Calculated properties

At the r2SCAN+rVV10 with HSE06 band edges level, P63/mmc CaIn2P2(0001) on P-3m1 SrMg2Bi2(0001) shows an E_c(CaIn2P2) - E_c(SrMg2Bi2) of 0.36 eV.

At the r2SCAN+rVV10 level, a tetragonal CuInS2(110)/cubic SiGe(110) heterostructure (remark: not checked against measurements) shows an E_c(CuInS2) - E_c(SiGe) of -0.86 eV.

According to r2SCAN+rVV10 with HSE06 band edges, Pm-3m Sr3BiN(110) on Cmcm CaPtO3(110) has an E_c(Sr3BiN) - E_c(CaPtO3) of -1.43 eV.

According to r2SCAN+rVV10, I-42d CuGaS2(110) on I-42d CuAlS2(110) (remark: this method missed its lab check) has an E_c(CuGaS2) - E_c(CuAlS2) of -0.75 eV.

At the r2SCAN+rVV10 with dielectric-dependent hybrid r2SCAN band edges level, a tetragonal ZnSnP2(101)/tetragonal CuInS2(101) heterostructure, fit 2 (remark: this method missed its lab check) shows an E_c(ZnSnP2) - E_c(CuInS2) of 0.92 eV.

At the r2SCAN+rVV10 with HSE06 band edges level, a tetragonal ZnSiAs2(110)/trigonal CaMg2Bi2(0001) heterostructure shows an E_c(ZnSiAs2) - E_c(CaMg2Bi2) of 0.41 eV.